Computed values

Calculations on V3Ag (Cmmm) with HSE06 hybrid DFT (remark: without LO-TO splitting) yield a highest zone-center phonon frequency of 254 cm-1.
Calculations on Bi2O2Te (I4/mmm) (-0.8% biaxial strain in the (001) plane) with HSE06 hybrid DFT (remark: without LO-TO splitting) yield a highest zone-center phonon frequency of 410 cm-1.
With SG4, we obtain for SrLa2Au (P4mm) (remark: without LO-TO splitting) a highest zone-center phonon frequency of 113 cm-1.
With r2SCAN meta-GGA, we obtain for Fe2Mn (Cmcm) (remark: without LO-TO splitting) a highest zone-center phonon frequency of 290 cm-1.
Calculations on Sb3GaN2As2 (Cmm2) with r2SCAN meta-GGA (remark: without LO-TO splitting) yield a highest zone-center phonon frequency of 550 cm-1.
With PET-OMAD-S (machine-learned potential), we obtain for Li4BaBi2 (R-3m) (remark: without LO-TO splitting) a highest zone-center phonon frequency of 351 cm-1.
Calculations on PtAl4Ga (P4/mmm) with HSE06 hybrid DFT (remark: without LO-TO splitting) yield a highest zone-center phonon frequency of 336 cm-1.
Calculations on Mo3Cr (Immm) (-1% (001) biaxial strain) with SevenNet-0 (machine-learned potential) (remark: without LO-TO splitting) yield a highest zone-center phonon frequency of 198 cm-1.
Calculations on Cd4Pb2Se3STe2 (C2) with HSE06 hybrid DFT (remark: without LO-TO splitting) yield a highest zone-center phonon frequency of 246 cm-1.
Calculations on C (Fd-3m) ([001], [110] shear strain component = +1.12%) with N12 (remark: without LO-TO splitting) yield a highest zone-center phonon frequency of 1307 cm-1. In the lab, unstrained C (diamond, Fd-3m) shows a highest zone-centre phonon of 1332 cm⁻¹ (single crystal, T2g, Raman).
With DFT (PBEsol), we obtain for Y3CuZn2 (P4/mmm) (remark: without LO-TO splitting) a highest zone-center phonon frequency of 156 cm-1.
With r2SCAN meta-GGA, we obtain for SrYBS4 (P2_1/m) (remark: has imaginary modes; without LO-TO splitting) a highest zone-center phonon frequency of 648 cm-1.
With r2SCAN meta-GGA, we obtain for Co4Ni (Immm) ((100)-plane biaxial strain: +2.4%, cell clamped out of plane) (remark: without LO-TO splitting) a highest zone-center phonon frequency of 230 cm-1.
With PET-OMAD, harmonic, on a structure that the potential relaxed and DFT didn't, we obtain for huanzalaite (MgWO4) (remark: without LO-TO splitting) a highest zone-center phonon frequency of 897 cm-1. When MgWO4 (P2/c) is measured, the highest zone-centre phonon is 916.8 cm⁻¹ (wolframite, highest Raman-active mode (Ag); infrared modes not listed, Raman spectroscopy).
With DFT (PBEsol), we obtain for SrNa2S2 (P-3m1) (remark: without LO-TO splitting) a highest zone-center phonon frequency of 229 cm-1.
Calculations on Ti4AuInC2 (P-6m2) with DFT (PBEsol) (remark: without LO-TO splitting) yield a highest zone-center phonon frequency of 640 cm-1.